DFT results

cubic perovskite PbKBr$_3$
functional: DFT (LDA)
unit-cell volume (Z = 1): 191.3 Å³

BiYS$_3$ (Pnma)
functional: DFT-r2SCAN
unit-cell volume (20 atoms): 522.0 Å³
volume per atom: 26.10 Å³

Sr4CrMoO8 (Cmmm)
functional: DFT-PBEsol
remark: doubtful
unit-cell volume (28 atoms): 370.8 Å³

In2GaAl3N3As3 (Cm)
functional: DFT-PBEsol
unit-cell volume: 429.9 Å³
number of atoms in the cell: 24

Sc5InN6 (Pmmm)
functional: vdW-DF3-opt1
unit-cell volume: 137.4 Å³
number of formula units Z: 1

wurtzite GaAs
functional: DFT-PBEsol
unit-cell volume: 92.07 Å³
number of atoms in the cell: 4

Sn$_3$Cd$_3$S$_4$Se$_2$ (C2/m)
functional: DFT-r2SCAN
unit-cell volume: 563.7 Å³
number of formula units Z: 2

GaSb (I-4m2)
functional: DFT-PBEsol
unit-cell volume: 90.98 Å³
number of atoms in the cell: 4

Pr2ScRhO6 (P21/c)
functional: DFT-PBEsol
unit-cell volume: 248.6 Å³
number of formula units Z: 2

YBa$_4$SbS$_8$ (Cmmm)
functional: DFT-PBEsol
unit-cell volume: 782.2 Å³
number of atoms in the cell: 28
volume per atom: 27.94 Å³

Ga$_2$ZnSe$_4$ (Fd-3m)
functional: DFT-PBEsol
unit-cell volume (Z = 8): 1206 Å³

Sn$_2$Si$_3$ (Cm)
functional: DFT-r2SCAN
unit-cell volume: 506.9 Å³
number of atoms in the cell: 20